First-principles data

- RuMg₂LiH₇ (space group P6₃/mmc, hexagonal), Ru-on-Mg antisite defect (Ru_Mg), reservoirs: phases into which the host would decompose: r2SCAN with HSE06 band edges (remark: further charges may be stable) ΔEf(q = -2) with the Fermi energy at the VBM 11.03 eV, ΔEf(q = -3) with the Fermi energy at the VBM 14.95 eV, ΔEf(q = -4) with the Fermi energy at the VBM 19.25 eV
- BeAg₂GeSe₄ (space group I4̄, tetragonal), vanadium on the Ge site, under the most favorable growth conditions for the defect: r2SCAN with HSE06 band edges ΔEf(q = +1) with the Fermi energy at the VBM 0.26 eV, ΔEf(q = 0) with the Fermi energy at the VBM 0.67 eV, ΔEf(q = -1) with the Fermi energy at the VBM 1.61 eV
- CdCuAgSiS₄ (space group I4̄, tetragonal), P on the Si site (P_Si), under the most favorable growth conditions for the defect: r2SCAN with HSE06 band edges (remark: further charges may be stable) ΔEf(q = +1) with the Fermi energy at the VBM -0.34 eV, ΔEf(q = 0) with the Fermi energy at the VBM 1.54 eV, ΔEf(q = -1) with the Fermi energy at the VBM 3.40 eV
- ThK₂SeS₂ (space group C2/m, monoclinic), F on the S site (F_S), under the most favorable growth conditions for the defect: r2SCAN+rVV10 with HSE06 band edges (remark: further charges may be stable) ΔEf(q = +1) with the Fermi energy at the VBM -2.11 eV, ΔEf(q = 0) with the Fermi energy at the VBM 1.04 eV
- NaDySe2 (space group R-3m), Dy on Na's site, in the growth that favours it most: r2SCAN+rVV10 with HSE06 band edges (remark: further charges may be stable) ΔEf(q = +2) with the Fermi energy at the VBM -4.16 eV, ΔEf(q = +1) with the Fermi energy at the VBM -1.71 eV, ΔEf(q = 0) with the Fermi energy at the VBM 0.87 eV
- Sc₄Ba₃O₉ (space group R3̄m, rhombohedral), interstitial H atom (Hᵢ), under the most favorable growth conditions for the defect: r2SCAN with HSE06 band edges ΔEf(q = +1) with the Fermi energy at the VBM -1.35 eV, ΔEf(q = -1) with the Fermi energy at the VBM 4.66 eV
- ordered Ba₀.₂₅Sr₀.₇₅O (space group Cmmm, orthorhombic), Sr-on-Ba antisite defect (Sr_Ba), under the most favorable growth conditions for the defect: r2SCAN with HSE06 band edges (remark: Its formation energy is below zero at every Fermi level, so either the crystal takes up this defect in bulk, or a competing phase that would limit it isn't listed) ΔEf(q = 0) with the Fermi energy at the VBM -0.36 eV
- Sb₂Se₃ (space group C2/m, monoclinic), interstitial H atom (Hᵢ), under the most favorable growth conditions for the defect: r2SCAN+rVV10 with HSE06 band edges ΔEf(q = +1) with the Fermi energy at the VBM 0.85 eV, ΔEf(q = -1) with the Fermi energy at the VBM 1.96 eV